{"compound": "B2 TiNi", "system": "under 16 GPa", "method": "HSE06", "density of states within about 0.2 eV of the Fermi level [states/eV per atom]": 0.703, "mean Fermi velocity [10⁵ m/s]": 5.949}
{"compound": "Mo0.5W0.5Se2 on PtSSe", "method": "r²SCAN+rVV10 with HSE06 band edges", "remark": "this method failed a lab check: barrier for holes", "hole barrier from the lower sheet into the upper [eV]": -0.541}
{"compound": "CH3N3O2S", "space_group": "P-1", "system": "at 1 GPa", "method": "RS-DDH", "calculated band gap [eV]": 7.39}
{"compound": "orthorhombic zinc monoarsenide(010) surface", "system": "outermost layer Zn, subsurface As, from the bulk band edges", "method": "r²SCAN", "surface electron affinity [eV]": 4.10}